DFT results

| crystal | symmetry | case | functional | result |
|---|---|---|---|---|
| Cd2 In1 N4 P1 | #31 | on the lattice of Mg2InPN4 | DD-RSH-CAM | theoretical Eg^dir 2.574 eV |
| Cl6 K2 S1 | #225 | - | PBEsol+D3(BJ) | effective mass of electrons 0.40 m0 |
| Cu2 F8 Zr1 | #23 | - | r2SCAN shifted to the HSE06 gap | direct absorption edge (α = 1 μm⁻¹) 5.49 eV; theoretical energy difference ΔE (absorption onset minus band gap) 0.05 eV; direct absorption edge (α = 10 μm⁻¹) 5.95 eV; direct optical absorption coefficient α at λ = 589 nm 0.00 per μm; theoretical maximum power conversion efficiency of a 0.5 μm thick solar cell from direct absorption 0.0 % |
| BaRhIrO6 | P312 | - | hybrid DFT (HSE06) | theoretical direct band gap 0.63 eV; theoretical electronic band gap Eg with SOC included 0.00 eV |
| NiAuIn | Imma | - | WC | mean density of states in a window of roughly ±0.2 eV centred on EF 0.478 states/eV per atom |
| Bi1 K1 O6 Te1 | #149 | - | DFT (r2SCAN) | atomic volume 16.7 Å3/atom |
| ZnNiVO(PO4)2 | Pnma | - | r2SCAN+U | energy above the convex hull 38 meV atom⁻¹; density ρ 3.99 g cm⁻³ |
| In0.4375Al0.5625P/Al0.5Ga0.5As on GaAs(001) | - | - | HSE06 with spin–orbit coupling | valence band lineup (In0.4375Al0.5625P measured from Al0.5Ga0.5As) -0.532 eV; theoretical Eg(In0.4375Al0.5625P) 2.177 eV; theoretical Eg(Al0.5Ga0.5As) 1.956 eV |